ClRb (Pm-3m) was studied in DFT (PBEsol), where its Δn (n$_e$ − n$_o$) equals 0.000. B1 BaS (at 1 GPa) was studied in DFT (PBEsol), where its Δn (n$_e$ − n$_o$) equals 0.000. Within DFT (PBEsol), Cl$_3$Cu$_4$I (P-43m) is found to have a Δn (n$_e$ − n$_o$) of 0.000. Li$_8$STe$_3$ (Pm-3m) was studied in DFT (PBEsol), where its Δn (n$_e$ − n$_o$) equals 0.000.